Calculated properties

HSEsol gives Rb$_2$InH$_3$ in P$\bar{3}$m1 a total spin moment of 0.00 μB per formula unit.